## zinc-blende SiGe in F-43m
LDA results
unit-cell volume: 166.1 Å³
number of formula units Z: 4
volume per atom: 20.77 Å³